DFT results

Task: estimate the DFT-r2SCAN result for PtNi₂Fe₄ (space group C2/m).
Answer: net moment 13.68 μB per formula unit

Q: What does DFT-r2SCAN give for AgCa₈Sr₂₃O₃₂ (space group P4/mmm)?
A: The total spin moment is 1.00 μB per formula unit.

Task: estimate the DFT-r2SCAN result for Ni₈PtPd (space group P4/m) (remark: another spin order may be lower).
Answer: magnetic moment 6.79 μB/formula unit

Task: estimate the HSEsol result for RbCrCl3 (space group C2/c) (remark: not the ground state).
Answer: net moment 4.0 μB/formula unit

Task: estimate the DFT-HSE06 result for LaTlO₂ (space group P6₃/mmc).
Answer: total spin moment per formula unit 0.00 μB

Task: estimate the DFT-r2SCAN result for AlPrSi (space group I4₁md) (remark: 4f moments left out).
Answer: net magnetic moment 0.00 μB/formula unit

Task: estimate the DFT-PBEsol result for Ag₂Cr (space group I4/mmm).
Answer: total spin moment 0.00 μB/formula unit

Task: estimate the DFT-r2SCAN result for HgAg₂GeSe₂S₂ (space group C2).
Answer: net magnetic moment 0.00 μB/formula unit